Calculated properties

Crystal, Theory, Remark, Result
amorphous Al0.8Si0.2O1.6–4H-SiC interface, r2SCAN with hybrid band edges, a learned potential made the glass, valence band offset Ev(semiconductor) − Ev(insulator) 3.098 eV
"crystalline W3Al/amorphous Al2O3 interface, with 2 O/nm² at the interface", r2SCAN with HSE06 band edges, a learned potential made the glass; doubtful, Schottky barrier to the valence band 4.089 eV
Pt3Bi on amorphous SiO2, r2SCAN with HSE06 band edges, a learned potential made the glass; doubtful, Schottky barrier to the valence band 5.15 eV
amorphous Al0.9Sn0.1O1.55–GaN interface, r2SCAN with hybrid band edges, a learned potential made the glass, valence band offset Ev(semiconductor) − Ev(insulator) 1.617 eV
InSn/amorphous HfO2 interface, r2SCAN with HSE06 band edges, a learned potential made the glass; doubtful, Schottky barrier to the valence band 3.849 eV
monolayer Bi2Se3 on TiS2, r2SCAN+rVV10 with HSE06 band edges, "this method failed a lab check: a barrier's change between two contacts, against spectra", Schottky barrier to the valence band 0.547 eV
crystalline MoTa on amorphous ZrO2 with 7 O/nm² between them, r2SCAN with HSE06 band edges, a learned potential made the glass; doubtful, Schottky barrier to the valence band 3.649 eV
Ru3Ta/amorphous HfSiO4 interface, r2SCAN with HSE06 band edges, a learned potential made the glass; doubtful, Schottky barrier to the valence band 4.246 eV
NbSe2–1L-BiOCl interface, r2SCAN+rVV10 with HSE06 band edges, "this method failed a lab check: a barrier's change between two contacts, against spectra", Schottky barrier to the valence band 2.46 eV
Ir3Si on amorphous HfSiO4, r2SCAN with HSE06 band edges, a learned potential made the glass; doubtful, Schottky barrier to the valence band 3.868 eV
Mg3Sn/amorphous HfO2 interface, r2SCAN with HSE06 band edges, a learned potential made the glass; doubtful, Schottky barrier to the valence band 4.61 eV
amorphous Al0.7Dy0.3O1.5–GaN interface, r2SCAN with hybrid band edges, a learned potential made the glass; 4f levels left out, valence band offset Ev(semiconductor) − Ev(insulator) 1.41 eV
MoZr/amorphous HfO2 interface, r2SCAN with HSE06 band edges, a learned potential made the glass; doubtful, Schottky barrier to the valence band 4.304 eV
crystalline HfWN2 on amorphous ZrO2 with 4.5 O/nm² between them, r2SCAN with HSE06 band edges, a learned potential made the glass; doubtful, Schottky barrier to the valence band 3.629 eV
Ni3Co/amorphous HfO2 interface, r2SCAN with HSE06 band edges, a learned potential made the glass; doubtful, Schottky barrier to the valence band 3.581 eV
Y3Mo/amorphous HfO2 interface, r2SCAN with HSE06 band edges, a learned potential made the glass; doubtful, Schottky barrier to the valence band 4.602 eV
amorphous Hf0.5Si0.5O1.71N0.19–GaN interface, r2SCAN with hybrid band edges, a learned potential made the glass, valence band offset Ev(semiconductor) − Ev(insulator) 0.695 eV
largely disordered SrTa/amorphous Al2O3 interface, r2SCAN with HSE06 band edges, a learned potential made the glass; doubtful, Schottky barrier to the valence band 5.177 eV
"crystalline Hf3MoN4/amorphous ZrO2 interface, with 4.5 O/nm² at the interface", r2SCAN with HSE06 band edges, a learned potential made the glass; doubtful, Schottky barrier to the valence band 3.602 eV
Ni3Cd/amorphous Al2O3 interface, r2SCAN with HSE06 band edges, a learned potential made the glass; doubtful, Schottky barrier to the valence band 4.193 eV